r2SCAN+rVV10 gives Hf3Te4 in C2/m a bulk modulus of 71 GPa.

PBEsol+DMFT gives Ti2V3N5 in No. 187 a largest lasting moment of a d shell in the paramagnet of 0.204 μB, a largest instantaneous moment of a d shell of 1.671 μB and a mass enhancement of the quasiparticles of 1.259.

r2SCAN+rVV10 with HSE06 band edges gives a cubic YIr2 (100) contact on hexagonal GaN (11-20) (remark: this method failed a lab check: a barrier's change between two metals on one substrate) an electron barrier of 1.23 eV and a hole barrier of 1.97 eV.

r2SCAN+rVV10 predicts that Pnma YCuS2(100) on Fm-3m KCl(100) has a work of separation of 0.30 J/m², a shortest distance across of 2.72 Å and an interface dipole of 1.58 eV.

r2SCAN+rVV10 gives BaHgSn2Br8 in No. 2 a mean Bader charge (Ba) of 1.59 e, a mean Bader charge (Hg) of 0.76 e, a mean Bader charge (Sn) of 1.20 e and a mean Bader charge (Br) of -0.59 e.

r2SCAN+U+rVV10 predicts that Na2BaMnI6 in No. 146 has a calculated band gap of 3.75 eV.

r2SCAN gives Ba2Sc2O5 in C2/c an electron mass (at 21° from c) of 0.40 m_e, an electron mass (along b) of 0.99 m_e and an electron mass (at 19° from [101]) of 1.1 m_e.

r2SCAN gives CoRh3Zn2 in P4/mmm a site moments (Co) of 2.47 μB.

r2SCAN gives Hf3Ni2AuZn3 in No. 189 a resistivity times mean free path along worst axis of 29.1 ×10⁻¹⁶ Ω m².

r2SCAN gives a zircon-type LuVO4(310) slab a surface energy of 0.85 J/m².

r2SCAN gives CaAu4Al4 in No. 137 a unscreened plasma energy of free electrons of 4.81 eV, a least unscreened plasma energy over polarisations of 3.43 eV, a lowest plasmon of 12.37 eV, a plasmonic quality −ε1/ε2 at 633 nm of 0.55, a sunlight absorbed by an opaque piece of 31 % and a daylight through a 10 nm film of 26 %.

r2SCAN+U+rVV10 predicts that K3Cr2Cl7 in No. 139 has a site moments (Cr) of 3.53 μB.

r2SCAN gives Ba3Ga4Si2 in No. 12 a superconducting gap of 0.40 meV, a gap spread of 31 %, a London penetration depth of 100 nm, a coherence length of 110 nm, a Sommerfeld coefficient with phonon enhancement of 16 mJ/(K² mol of formula units) and a states of both spins at Fermi level of 0.46 per eV per atom.

r2SCAN shifted to the HSE06 gap gives CsBiNb2O7 in Pmc21 a refractive index at 589 nm (along a) of 2.18, a refractive index at 589 nm (along b) of 2.18 and a refractive index at 589 nm (along c) of 2.15.

MS0 predicts that Ni3Pt4Cu in P4/mmm has a net magnetic moment of 0.56 μB per atom.

HSE06 gives Mg2SeBr2 in R-3m a calculated layer band gap of 4.08 eV.

r2SCAN predicts that Pd8Zn2Se in No. 123 has an elastic constant (C11) of 194 GPa, an elastic constant (C12) of 138 GPa, an elastic constant (C13) of 143 GPa, an elastic constant (C33) of 182 GPa, an elastic constant (C44) of 61.7 GPa and an elastic constant (C66) of 71.0 GPa.

r2SCAN+rVV10 with HSE06 band edges predicts that a tetragonal ZrSiS (001) contact on γ-Sr2GeSe4 (100) (remark: this method failed a lab check: a barrier's change between two metals on one substrate) has an electron barrier of 1.76 eV and a hole barrier of 0.88 eV.

r2SCAN+U predicts that NiSiF6 in P-31c has an energy above hull of 20 meV/atom and a density of 4.03 g/cm³.

r2SCAN+rVV10 gives P-6m2 MoP(0001) on Pbcn MgNb2O6(100) a shortest distance across of 2.19 Å and an interface dipole of 2.09 eV.

r2SCAN+rVV10 gives KEuHgSb in F-43m an energy above hull of 48 meV/atom, a cohesive energy of 2.46 eV/atom, a density of 6.87 g/cm³ and a formation energy with spin-orbit coupling of -0.743 eV/atom.

r2SCAN+U+rVV10 predicts that MoC3OS2Cl7 in No. 7 has an energy above hull of 121 meV/atom and a density of 2.46 g/cm³.

MVS predicts that Rh2CoGe in No. 139 (keeping the Rh2CoSn lattice) has a net magnetic moment of 0.72 μB per atom.

r2SCAN gives La6RuAu5 in No. 71 an interband ε2 (3 eV) of 7.4 and an interband ε2 (5 eV) of 9.4.